DFT results

At the r²SCAN level, orthorhombic TaTi$_2$B$_4$ (space group Immm, #71) shows a hull distance of 50 meV atom⁻¹, an E$_{coh}$ per atom of 6.96 eV atom⁻¹, an electronic DOS g(E$_F$) of 0.28 per eV per atom, a band-structure Sommerfeld coefficient γ$_{band}$ of 4.55 mJ/(mol K²), a mass density of 7.69 g/cc and a formation energy with SOC of -0.947 eV atom⁻¹.

At the r²SCAN level, FeCoGaGe (space group F-43m) shows a hull distance of 213 meV atom⁻¹, an E$_{coh}$ per atom of 3.98 eV atom⁻¹, an electronic DOS g(E$_F$) of 0.29 per eV per atom, a band-structure Sommerfeld coefficient γ$_{band}$ of 2.72 mJ/(mol K²) and a mass density of 8.95 g/cc.

At the r2SCAN+rVV10 level, tetragonal BiSn$_3$ (space group P4/mmm, #123) shows a hull distance of 95 meV atom⁻¹, an E$_{coh}$ per atom of 3.14 eV atom⁻¹, an electronic DOS g(E$_F$) of 0.57 per eV per atom, a band-structure Sommerfeld coefficient γ$_{band}$ of 5.36 mJ/(mol K²), a mass density of 7.94 g/cc and a formation energy with SOC of 0.101 eV atom⁻¹.

At the r²SCAN level, antiperovskite Nd3InN shows a hull distance of 0.0 meV atom⁻¹, an electronic DOS g(E$_F$) of 0.36 per eV per atom, a band-structure Sommerfeld coefficient γ$_{band}$ of 4.20 mJ/(mol K²) and a mass density of 7.34 g/cc.

At the r²SCAN level, Pt5TlAs (space group P4/mmm) shows a hull distance of 35 meV atom⁻¹, an E$_{coh}$ per atom of 4.94 eV atom⁻¹, an electronic DOS g(E$_F$) of 0.17 per eV per atom, a band-structure Sommerfeld coefficient γ$_{band}$ of 2.73 mJ/(mol K²), a mass density of 17.77 g/cc and a formation energy with SOC of -0.129 eV atom⁻¹.

At the r²SCAN level, the niobium gallium tin carbide Nb4GaSnC2 (space group P-6m2, #187) shows a hull distance of 9 meV atom⁻¹, an E$_{coh}$ per atom of 6.42 eV atom⁻¹, an electronic DOS g(E$_F$) of 0.45 per eV per atom, a band-structure Sommerfeld coefficient γ$_{band}$ of 8.40 mJ/(mol K²), a mass density of 8.00 g/cc and a formation energy with SOC of -0.537 eV atom⁻¹.

According to r²SCAN, Co5GaAl4 (space group P4/mmm) has a hull distance of 0.0 meV atom⁻¹, an E$_{coh}$ per atom of 4.55 eV atom⁻¹, an electronic DOS g(E$_F$) of 0.20 per eV per atom, a band-structure Sommerfeld coefficient γ$_{band}$ of 4.7 mJ/(mol K²) and a mass density of 6.85 g/cc.

According to r²SCAN, tetragonal SnGaY (space group I4$_1$md, #109) has a hull distance of 190 meV atom⁻¹, an E$_{coh}$ per atom of 3.92 eV atom⁻¹, an electronic DOS g(E$_F$) of 0.41 per eV per atom, a band-structure Sommerfeld coefficient γ$_{band}$ of 2.91 mJ/(mol K²), a mass density of 6.34 g/cc and a formation energy with SOC of -0.517 eV atom⁻¹.

At the r²SCAN level, SrIrAl2 (space group Cmcm) shows a hull distance of 0.0 meV atom⁻¹, an E$_{coh}$ per atom of 4.75 eV atom⁻¹, an electronic DOS g(E$_F$) of 0.41 per eV per atom, a band-structure Sommerfeld coefficient γ$_{band}$ of 3.84 mJ/(mol K²), a mass density of 6.24 g/cc and a formation energy with SOC of -0.712 eV atom⁻¹.

At the r2SCAN+rVV10 level, rhombohedral Au$_3$Ni$_3$Te$_8$ (space group R$\bar{3}$m, #166) shows a hull distance of 75 meV atom⁻¹, an E$_{coh}$ per atom of 3.41 eV atom⁻¹, an electronic DOS g(E$_F$) of 0.57 per eV per atom, a band-structure Sommerfeld coefficient γ$_{band}$ of 18.9 mJ/(mol K²), a mass density of 8.60 g/cc and a formation energy with SOC of -0.103 eV atom⁻¹.

According to r2SCAN+rVV10, tetragonal PtSr$_3$Ba (space group I4mm, #107) has a hull distance of 0.0 meV atom⁻¹, an E$_{coh}$ per atom of 3.27 eV atom⁻¹, an electronic DOS g(E$_F$) of 0.59 per eV per atom, a band-structure Sommerfeld coefficient γ$_{band}$ of 7.00 mJ/(mol K²), a mass density of 4.27 g/cc and a formation energy with SOC of -0.410 eV atom⁻¹.

According to r2SCAN+rVV10, monoclinic AuAc$_4$I$_5$ (space group C2/m, #12) has a hull distance of 24 meV atom⁻¹, an E$_{coh}$ per atom of 4.04 eV atom⁻¹, an electronic DOS g(E$_F$) of 0.38 per eV per atom, a band-structure Sommerfeld coefficient γ$_{band}$ of 8.9 mJ/(mol K²), a mass density of 6.82 g/cc and a formation energy with SOC of -1.395 eV atom⁻¹.

According to r²SCAN, MgSn2 (space group I41/amd) has a hull distance of 135 meV atom⁻¹, an E$_{coh}$ per atom of 2.74 eV atom⁻¹, an electronic DOS g(E$_F$) of 0.45 per eV per atom, a band-structure Sommerfeld coefficient γ$_{band}$ of 3.18 mJ/(mol K²), a mass density of 5.72 g/cc and a formation energy with SOC of 0.008 eV atom⁻¹.

At the r²SCAN level, tetragonal In$_4$NaF$_{12}$ (space group I4/mmm, #139) shows a hull distance of 55 meV atom⁻¹, an E$_{coh}$ per atom of 3.98 eV atom⁻¹, an electronic DOS g(E$_F$) of 0.07 per eV per atom, a band-structure Sommerfeld coefficient γ$_{band}$ of 2.9 mJ/(mol K²) and a mass density of 4.32 g/cc.

According to r²SCAN, tetragonal Al$_4$AuAg$_3$Ca$_2$ (space group P$\bar{4}$m2, #115) has a hull distance of 71 meV atom⁻¹, an E$_{coh}$ per atom of 3.40 eV atom⁻¹, an electronic DOS g(E$_F$) of 0.41 per eV per atom, a band-structure Sommerfeld coefficient γ$_{band}$ of 9.6 mJ/(mol K²), a mass density of 5.72 g/cc and a formation energy with SOC of -0.353 eV atom⁻¹.

At the r²SCAN level, tetragonal Sn$_4$AuPt$_3$La$_2$ (space group P$\bar{4}$m2, #115) shows a hull distance of 12 meV atom⁻¹, an E$_{coh}$ per atom of 5.06 eV atom⁻¹, an electronic DOS g(E$_F$) of 0.41 per eV per atom, a band-structure Sommerfeld coefficient γ$_{band}$ of 9.6 mJ/(mol K²), a mass density of 11.05 g/cc and a formation energy with SOC of -0.904 eV atom⁻¹.

At the r²SCAN level, hexagonal Ni$_{13}$Gd$_3$B$_2$ (space group P6/mmm, #191) shows a hull distance of 3 meV atom⁻¹, an E$_{coh}$ per atom of 5.10 eV atom⁻¹, an electronic DOS g(E$_F$) of 0.54 per eV per atom, a band-structure Sommerfeld coefficient γ$_{band}$ of 22.9 mJ/(mol K²) and a mass density of 9.17 g/cc.

At the r²SCAN level, trigonal CoFe$_2$Ti$_3$ (space group P$\bar{3}$m1, #164) shows a hull distance of 4 meV atom⁻¹, an E$_{coh}$ per atom of 4.97 eV atom⁻¹, an electronic DOS g(E$_F$) of 0.40 per eV per atom, a band-structure Sommerfeld coefficient γ$_{band}$ of 5.64 mJ/(mol K²) and a mass density of 6.61 g/cc.

According to r²SCAN, monoclinic SnAu$_5$Ag (space group C2/c, #15) has a hull distance of 67 meV atom⁻¹, an E$_{coh}$ per atom of 3.33 eV atom⁻¹, an electronic DOS g(E$_F$) of 0.25 per eV per atom, a band-structure Sommerfeld coefficient γ$_{band}$ of 4.13 mJ/(mol K²), a mass density of 15.21 g/cc and a formation energy with SOC of -0.001 eV atom⁻¹.

According to r²SCAN, tetragonal Pt$_2$MgSc$_3$ (space group P4/mmm, #123) has a hull distance of 90 meV atom⁻¹, an E$_{coh}$ per atom of 5.10 eV atom⁻¹, an electronic DOS g(E$_F$) of 0.56 per eV per atom, a band-structure Sommerfeld coefficient γ$_{band}$ of 7.98 mJ/(mol K²), a mass density of 7.90 g/cc and a formation energy with SOC of -0.896 eV atom⁻¹.

At the r²SCAN level, tetragonal Pd$_2$HfSi$_2$ (space group I4/mmm, #139) shows a hull distance of 81 meV atom⁻¹, an E$_{coh}$ per atom of 5.49 eV atom⁻¹, an electronic DOS g(E$_F$) of 0.42 per eV per atom, a band-structure Sommerfeld coefficient γ$_{band}$ of 5.00 mJ/(mol K²), a mass density of 9.52 g/cc and a formation energy with SOC of -0.706 eV atom⁻¹.

At the r²SCAN level, tetragonal Zr$_6$CON (space group P4$_2$nm, #102) shows a hull distance of 31 meV atom⁻¹, an E$_{coh}$ per atom of 6.85 eV atom⁻¹, an electronic DOS g(E$_F$) of 0.47 per eV per atom, a band-structure Sommerfeld coefficient γ$_{band}$ of 9.90 mJ/(mol K²) and a mass density of 6.63 g/cc.

According to r²SCAN, Ta2NiAu (space group P4mm) has a hull distance of 70 meV atom⁻¹, an E$_{coh}$ per atom of 6.16 eV atom⁻¹, an electronic DOS g(E$_F$) of 0.62 per eV per atom, a band-structure Sommerfeld coefficient γ$_{band}$ of 5.80 mJ/(mol K²), a mass density of 16.12 g/cc and a formation energy with SOC of -0.186 eV atom⁻¹.

According to r²SCAN, Ba2Cr3As2O2 (space group I4/mmm) has a hull distance of 17 meV atom⁻¹, an E$_{coh}$ per atom of 4.39 eV atom⁻¹, an electronic DOS g(E$_F$) of 0.40 per eV per atom, a band-structure Sommerfeld coefficient γ$_{band}$ of 8.46 mJ/(mol K²) and a mass density of 5.89 g/cc.

According to r²SCAN, tetragonal Ga$_2$InRuBa (space group P4/mmm, #123) has a hull distance of 65 meV atom⁻¹, an E$_{coh}$ per atom of 3.74 eV atom⁻¹, an electronic DOS g(E$_F$) of 0.55 per eV per atom, a band-structure Sommerfeld coefficient γ$_{band}$ of 6.45 mJ/(mol K²) and a mass density of 6.73 g/cc.

According to r²SCAN, monoclinic Ga$_3$NiLa$_2$ (space group Cm, #8) has a hull distance of 86 meV atom⁻¹, an E$_{coh}$ per atom of 4.14 eV atom⁻¹, an electronic DOS g(E$_F$) of 0.67 per eV per atom, a band-structure Sommerfeld coefficient γ$_{band}$ of 9.48 mJ/(mol K²) and a mass density of 7.04 g/cc.

According to r²SCAN, tetragonal Co$_2$Ti$_2$La (space group I4/mmm, #139) has a hull distance of 238 meV atom⁻¹, an E$_{coh}$ per atom of 4.64 eV atom⁻¹, an electronic DOS g(E$_F$) of 0.85 per eV per atom, a band-structure Sommerfeld coefficient γ$_{band}$ of 10.00 mJ/(mol K²) and a mass density of 6.65 g/cc.

At the r²SCAN level, monoclinic In$_3$RhMg$_3$ (space group C2/m, #12) shows a hull distance of 47 meV atom⁻¹, an E$_{coh}$ per atom of 2.80 eV atom⁻¹, an electronic DOS g(E$_F$) of 0.31 per eV per atom, a band-structure Sommerfeld coefficient γ$_{band}$ of 5.11 mJ/(mol K²) and a mass density of 5.87 g/cc.

According to r²SCAN, orthorhombic Sn$_3$Ta$_{13}$ (space group Amm2, #38) has a hull distance of 93 meV atom⁻¹, an E$_{coh}$ per atom of 7.07 eV atom⁻¹, an electronic DOS g(E$_F$) of 0.71 per eV per atom, a band-structure Sommerfeld coefficient γ$_{band}$ of 26.9 mJ/(mol K²), a mass density of 15.05 g/cc and a formation energy with SOC of -0.006 eV atom⁻¹.

According to r2SCAN+U, trigonal Pu$_2$LiCs$_3$Br$_9$ (space group P$\bar{3}$m1, #164) has a hull distance of 0.0 meV atom⁻¹, an electronic DOS g(E$_F$) of 0.44 per eV per atom, a band-structure Sommerfeld coefficient γ$_{band}$ of 15.5 mJ/(mol K²), a mass density of 4.76 g/cc and a D(E$_F$) with spin-orbit interaction of 0.45 per eV per atom.

At the r²SCAN level, MnTi2S4 (space group C2/m) shows a hull distance of 5 meV atom⁻¹, an E$_{coh}$ per atom of 4.97 eV atom⁻¹, an electronic DOS g(E$_F$) of 0.25 per eV per atom, a band-structure Sommerfeld coefficient γ$_{band}$ of 4.06 mJ/(mol K²) and a mass density of 3.73 g/cc.

At the r²SCAN level, rhombohedral PtNaO$_3$ (space group R$\bar{3}$, #148) shows a hull distance of 40 meV atom⁻¹, an E$_{coh}$ per atom of 4.01 eV atom⁻¹, an electronic DOS g(E$_F$) of 0.08 per eV per atom, a band-structure Sommerfeld coefficient γ$_{band}$ of 0.90 mJ/(mol K²), a mass density of 7.04 g/cc and a formation energy with SOC of -0.979 eV atom⁻¹.